First-principles data

We ran r2SCAN on BaMgSb (space group I4/mmm, tetragonal) and found that its unit cell volume (Z = 4) is 395.5 Å³.